Within DFT (r2SCAN), Mn₃N₄Ti (space group I4̄2m, tetragonal) is found to have a unit cell volume (16 atoms) of 182.6 Å³.

Within DFT (r2SCAN), LaO₆Ra₂Ta (space group I4/m, tetragonal) is found to have a unit cell volume of 335.0 Å³ and a number of formula units Z of 2.

Within r2SCAN+D3(BJ), GeO₈SiSr₄ (space group F222, orthorhombic) is found to have a unit cell volume of 862.3 Å³, a number of formula units Z of 4 and a volume per atom of 15.40 Å³.

Ru₄SiSn₃ (space group R3, rhombohedral) was studied in DFT (r2SCAN), where its unit cell volume (hexagonal axes) equals 390.5 Å³, its number of atoms in the cell equals 24 and its volume per atom equals 16.27 Å³.

Cl₃MoN (space group P1̄, triclinic) was studied in r2SCAN+rVV10, where its unit cell volume (20 atoms) equals 489.6 Å³.

chalcopyrite CdSnAs2 (space group I-42d) was studied in DFT (LDA), where its unit cell volume equals 434.4 Å³ and its number of formula units Z equals 4.

Within r2SCAN+rVV10, BrIn₁₅MnSe₁₆Te₇ (space group Cm, monoclinic) is found to have a unit cell volume of 2707 Å³ and a number of formula units Z of 2.

B2 TiZn (space group Pm3̄m, cubic) was studied in DFT (PBE), where its unit cell volume equals 31.12 Å³ and its number of atoms in the cell equals 2.

Within DFT (r2SCAN), C₈Ta₇Zr (space group P2/m, monoclinic) is found to have a unit cell volume (Z = 1) of 181.6 Å³.

Within DFT (r2SCAN), ZrSi2PoO8 (space group I-4m2) is found to have a unit cell volume of 280.1 Å³, a number of atoms in the cell of 24 and a volume per atom of 11.67 Å³.

wolframite-type MgMoO₄ (space group P2/c, monoclinic) was studied in PET-MAD-S 1.6 (machine-learned potential), where its unit cell volume equals 130.6 Å³ and its number of formula units Z equals 2.

Within rVV10, Bi (space group I4/mmm, tetragonal) (remark: doubtful) is found to have a unit cell volume of 64.65 Å³ and a number of atoms in the cell of 2.

YbSi (space group Cmcm) was studied in DFT (PBE), where its unit cell volume equals 186.2 Å³ and its number of formula units Z equals 4.

SSe₂TeTi₂ (space group P3m1, trigonal) was studied in rVV10, where its unit cell volume (6 atoms) equals 139.2 Å³.

CuPt-ordered InAlP2 (space group R3m) was studied in GFN1-xTB (tight binding), where its unit cell volume (hexagonal axes) equals 285.5 Å³ and its number of formula units Z equals 3.

Within DFT (PBE), VSb (space group Cmcm) is found to have a unit cell volume of 166.3 Å³ and a number of formula units Z of 4.